DFT results

According to r2SCAN+rVV10, Sn2OF2 in C2/m has a monolayer IP of 5.27 eV, a monolayer EA of 2.37 eV, a monolayer thickness t (top to bottom atomic plane) of 3.00 angstrom, a bulk interlayer spacing of 5.70 angstrom and a distance of closest approach between atoms of different layers of 2.81 angstrom.
At the r2SCAN+rVV10 level, Ca3GeI8 in R-3m shows a monolayer IP of 6.46 eV, a monolayer EA of 3.19 eV, a monolayer thickness t (top to bottom atomic plane) of 3.59 angstrom, a layer strain upon isolation from the bulk of 0.0 %, a bulk interlayer spacing of 6.98 angstrom and a distance of closest approach between atoms of different layers of 4.25 angstrom.